Computed values

| Compound | Space group | Functional | Result |
|---|---|---|---|
| rhombohedral La₂ZnFeO₆ | No. 148 | r2SCAN+U | magnetisation 0.39 T; spin polarisation at Fermi level 100 % |
| tetragonal Zr₂MnSi₂ | No. 127 | r2SCAN meta-GGA | magnetisation 0.37 T; spin polarisation at Fermi level -39 % |
| monoclinic CuMgP₄O₁₂ | No. 15 | r2SCAN+U | magnetisation 0.056 T |
| hexagonal Re₆CoPd | No. 187 | r2SCAN meta-GGA | magnetisation 0.023 T; spin polarisation at Fermi level -25 % |
| cubic Rb₄NaCd₃F₁₂ | No. 229 | r2SCAN meta-GGA | magnetisation 0.035 T; spin polarisation at Fermi level -99 % |
| La4IrAl | F-43m | r2SCAN meta-GGA | magnetisation 0.029 T; spin polarisation at Fermi level 32 % |
| monoclinic Sr₈ZnGa₂ | No. 12 | r2SCAN meta-GGA | magnetisation 0.010 T; spin polarisation at Fermi level 53 % |
| tetragonal Y₅Mg₄Al | No. 123 | r2SCAN meta-GGA | magnetisation 0.039 T; spin polarisation at Fermi level 7 % |